Ag2In2GeSe6 [Cc] by HSE06+SOC => undoped Seebeck coefficient (900 K) -630 μV/K
hexagonal RbB₄N₄ [P6̄m2, No. 187] by DFT-r2SCAN => net magnetic moment 0.00 μB/atom
trigonal Ti₃CrCo₆Si₂ [P3m1, No. 156] by DFT-r2SCAN => net magnetic moment 0.55 μB/atom
MnP-type palladium monogermanide by optB88-vdW => density of states within about 0.4 eV of the Fermi level 0.302 states/eV per atom
zinc-blende ZnSe, initial symmetry R3m by rSCAN (remark: doubtful: it includes the strain energy of another functional's geometry) => energy relative to the rocksalt structure -334.6 meV/atom
orthorhombic Y₂Au₅Al₃ [Cmc2₁, No. 36] by DFT-r2SCAN => resistivity times mean free path along worst axis 47.2 ×10⁻¹⁶ Ω m²
rhombohedral Lu₃AlO₆ [R3̄, No. 148] by DFT-r2SCAN => mean on site force constant (Lu) 289 N/m, mean on site force constant (Al) 262 N/m, mean on site force constant (O) 205 N/m
orthorhombic TiV₂Mo₂ [Cmcm, No. 63] by DFT-r2SCAN => elastic constant (C55) 85.6 GPa, elastic constant (C66) 36.7 GPa